First-principles data

HfO2(011) [Pbca]/fcc Ag(111)
functional: r2SCAN+rVV10
remark: this method missed its lab check
static dielectric constant ε_⊥ of the film perpendicular to its plane: 20.0

rhombohedral Ga2O3(0001)/tetragonal TiAl(101)
functional: r2SCAN+rVV10
remark: this method missed its lab check
static dielectric constant ε_⊥ of the film perpendicular to its plane: 17.8